Calculated properties

formula; space group; system; functional; remark; result; expt.
CsCaP3O9; Pnma, #62; at 300 K; r²SCAN; -; κL along a 0.62 W/(m·K); -
InAl2P2Sb; Cm, #8; -; PET-OMat-S (machine-learned potential); -; "softest optical mode frequency at q = 0 (negative if unstable) 66.69 cm⁻¹; mean κ_lat (T = 300 K) 17.59 W/(m·K); mean phonon thermal conductivity κph at 300 K, excluding phonon-isotope scattering 17.70 W/(m·K)"; -
amorphous Si81Y14Al5 oxynitride with 56% N; -; -; r2SCAN+rVV10; a learned potential made the glass; "ρ 3.218 g/cc; Young's modulus 153.460 GPa; mean cation coordination number 4.310; mean bond length ⟨d⟩ 1.839 Å; energy of formation ΔEf -1.961 eV per atom"; -
OsCl3; P63/mcm, #193; -; r2SCAN+D3; -; E_f -0.6 eV per atom; OsCl3 (phase not stated): formation enthalpy = -190 kJ/mol, or -0.492 eV/atom
Hf6CrRu5; Immm; 99Ru Mössbauer spectrum; r²SCAN; -; mean IS (vs. metallic Ru) -0.07 mm/s; -
pyrite-type SiAs2; Pa-3; holes; HSE06 + SOC; -; "thermopower at 900 K for a doping level of 1e+18 cm⁻³ 12 μV K⁻¹; thermopower at 900 K for a doping level of 1e+19 cm⁻³ 12 μV K⁻¹; thermopower at 900 K for a doping level of 1e+20 cm⁻³ 12 μV K⁻¹; thermopower at 900 K for a doping level of 1e+21 cm⁻³ 12 μV K⁻¹"; -
MgCo6P4; P-6m2, #187; -; r²SCAN; the magnetic order is undecided; net magnetic moment μ 0.2 μ_B/atom; -
Sc2MgZr2; P-3m1, #164; -; r²SCAN; -; E_f 0.0 eV per atom; -